Ta2VIr3Rh3Zn3 (Imm2) was studied in r2SCAN, where its cell volume (24 atoms) equals 342.4 Å³. Within vdW-DF3-opt1, HfPdSi (P-6m2) is found to have a cell volume of 48.17 Å³ and a number of atoms in the cell of 3.